DFT results

Crystal  Symmetry  Functional  Result
BaMnGaF7  No. 15  r2SCAN+U  C11 96.6 GPa; C12 59.2 GPa; C13 44.0 GPa; C22 118 GPa; C23 46.8 GPa; C33 131 GPa
Na3LiP2O7  No. 20  DFT (r2SCAN)  C44 18.5 GPa; C55 40.2 GPa; C66 23.0 GPa
huntite-type terbium aluminium borate  -  DFT (r2SCAN)  C11 417 GPa; C12 215 GPa; C13 101 GPa; C33 275 GPa; C44 75.5 GPa; C14 25.8 GPa
Ir2GeSi  No. 14  DFT (r2SCAN)  C44 90.3 GPa; C55 81.6 GPa; C66 98.1 GPa; C15 13.3 GPa; C25 5.3 GPa; C35 12.6 GPa
C16H10Cu3N7S3  No. 1  r2SCAN+rVV10  C24 -6.2 GPa; C25 0.2 GPa; C26 -1.9 GPa; C34 -5.5 GPa; C35 -3.0 GPa; C36 -1.7 GPa
Ti2CN  No. 123  DFT (r2SCAN)  C11 559 GPa; C12 155 GPa; C13 132 GPa; C33 587 GPa; C44 210 GPa; C66 223 GPa
C3H5N5O3Zn  Cc  r2SCAN+rVV10  C46 4.2 GPa
KBC9N3F5  No. 14  DFT (r2SCAN)  C46 -0.3 GPa
CuSO4·H2O  No. 2  DFT (r2SCAN)  C44 24.1 GPa; C55 25.4 GPa; C66 25.9 GPa; C14 -7.6 GPa; C15 3.9 GPa; C16 -6.1 GPa
C7H6S5  No. 2  r2SCAN+rVV10  C45 -1.1 GPa; C46 1.2 GPa; C56 -0.1 GPa
La3AuS6  No. 2  r2SCAN+rVV10  C44 20.3 GPa; C55 32.2 GPa; C66 16.2 GPa; C14 -0.3 GPa; C15 -4.0 GPa; C16 -10.3 GPa
Ba3Ca3As4P2  No. 189  r2SCAN+rVV10 and r2SCAN  C11 70.7 GPa; C12 30.7 GPa; C13 30.1 GPa; C33 79.6 GPa; C44 20.7 GPa
Mn3Co8Si5  No. 221  DFT (r2SCAN)  C11 356 GPa; C12 179 GPa; C44 163 GPa
ErFe2Si2  I4/mmm  DFT (r2SCAN)  C11 192 GPa; C12 117 GPa; C13 84.2 GPa; C33 256 GPa; C44 79.1 GPa; C66 104 GPa
lithium metaplumbate  No. 15  DFT (r2SCAN)  C44 34.7 GPa; C55 35.2 GPa; C66 59.6 GPa; C15 -24.5 GPa; C25 27.4 GPa; C35 1.7 GPa
C4H8GeO8  P21/c  r2SCAN+rVV10  C46 6.4 GPa